PET-MAD-S 1.6 (machine-learned potential) gives orthorhombic In<sub>7</sub>Pb<sub>5</sub> (Pmm2, No. 25) ((001) in-plane biaxial strain of +2.25%, no out-of-plane cell relaxation) a strain energy per atom of 7.216 meV/atom and a mean in-plane stress (negative in compression) of 1.703 GPa.

MS-PBEl gives rhombohedral CdGaSbSe (R3m, No. 160) (biaxial ε<sub>∥</sub> = -3%, (0001) plane) a strain energy per atom of 16.39 meV/atom and a mean in-plane stress (negative in compression) of -3.106 GPa.

mBEEF predicts that tetragonal Be<sub>2</sub>SnGeAs<sub>4</sub> (I-4, No. 82) ((001) in-plane biaxial strain of +2%, no out-of-plane cell relaxation) has a strain energy per atom of 8.551 meV/atom and a mean in-plane stress (negative in compression) of 3.209 GPa.

PET-MAD-S 1.6 (machine-learned potential) predicts that tetragonal Ti<sub>4</sub>W<sub>5</sub> (I4/mmm, No. 139) (+1.2% uniaxial deformation along [100]) has a strain energy per atom of 0.535 meV/atom and a uniaxial stress (tension positive) of 0.948 GPa.

AM05 predicts that antifluorite magnesium silicide ((111) in-plane biaxial strain of +2%, no out-of-plane cell relaxation) has a strain energy per atom of 6.810 meV/atom and a mean in-plane stress (negative in compression) of 2.580 GPa.

r²SCAN predicts that monoclinic Cd<sub>2</sub>Sn<sub>2</sub>P<sub>3</sub>Sb (C2, No. 5) (biaxial ε<sub>∥</sub> = +3%, (010) plane) has a strain energy per atom of 11.33 meV/atom and a mean in-plane stress (negative in compression) of 2.122 GPa.

Tersoff (force field) gives SiGe (R-3m) (+1% biaxial strain in the (11-20) plane) a strain energy per atom of 2.438 meV/atom and a mean in-plane stress (negative in compression) of 1.809 GPa.

PBEsol predicts that monoclinic LaHS<sub>2</sub> (P2<sub>1</sub>/m, No. 11) (-1% uniaxial deformation along [100]) has a strain energy per atom of 0.440 meV/atom and a uniaxial stress (tension positive) of -0.655 GPa.

GFN1-xTB (tight binding) gives cubic Co<sub>3</sub>NiSi<sub>8</sub> (Pm-3m, No. 221) ((110) in-plane biaxial strain of +4.5%, no out-of-plane cell relaxation) a strain energy per atom of 46.83 meV/atom and a mean in-plane stress (negative in compression) of 10.37 GPa.

PBEsol predicts that stannite-type Cu<sub>2</sub>CdSnTe<sub>4</sub> (+2.25% [100] uniaxial strain, lateral dimensions fixed) has a strain energy per atom of 2.991 meV/atom and a uniaxial stress (tension positive) of 1.443 GPa.

PBEsol gives monoclinic silver diphosphide (P2<sub>1</sub>/c, No. 14) (biaxial ε<sub>∥</sub> = -1%, (100) plane) a strain energy per atom of 1.585 meV/atom and a mean in-plane stress (negative in compression) of -1.402 GPa.

rVV10 predicts that rhombohedral MgHg<sub>2</sub>ZnSe<sub>4</sub> (R3m, No. 160) (+1.6% uniaxial deformation along [0001]) has a strain energy per atom of 1.251 meV/atom and a uniaxial stress (tension positive) of 0.892 GPa.